Formula	Space group	Method	ρph(300 K) along the highest-conductivity axis, with SOC [micro-ohm cm]	ρ_max/ρ_min over crystal directions (SOC included)	Electrical resistivity due to phonon scattering at 77 K in the Ziman approximation, with spin-orbit interaction [micro-ohm cm]	Phonon-limited TCR at 300 K with SOC [% per K]	Drude scattering time τ at 300 K (with SOC) [fs]	PBEsol+SOC intraband plasma frequency [eV]
tetragonal TaMoN	P4/nmm, tetragonal	PBEsol	8.34	6.19	1.60	0.387	13.8	5.53